At the DFT-r2SCAN level, Sc$_4$Pt$_6$Ga$_7$ in Im-3m, #229 shows a magnetic moment of 0.00 μB per formula unit.
According to DFT-r2SCAN, orthorhombic lutetium molybdate has a total spin moment per formula unit of 0.00 μB.